Calculated properties

Task: estimate the PBEsol result for MnPd4Cu2Ni2 in Imm2.
Answer: avg. distance from Ni to its 12 NNs 2.606 Å